{"compound": "magnesium mercury selenide Mg3HgSe4", "space_group": "P-43m", "system": "Cr atom occupying a Mg lattice site (CrMg)", "method": "r2SCAN+rVV10 with HSE06 band edges", "zero-phonon transition energy for electron capture by the q = +1 defect [eV]": 1.19, "Franck-Condon shift dFC for capture of an electron by a center of charge +1 [eV]": 0.38, "average vibrational quantum for electron capture by a centre of charge +1 [meV]": 24, "lower limit of the Huang-Rhys parameter for electron capture at q = +1": 15.8, "classical barrier for nonradiative electron capture in the +1 charge state [eV]": 0.43, "emission maximum assuming radiative electron capture by a center of charge +1 [eV]": 0.81}
{"compound": "CuGa0.1Sc0.9O2", "space_group": "R-3m", "system": "random solid solution", "method": "DFT-r2SCAN", "E_form [eV atom⁻¹]": -2.47}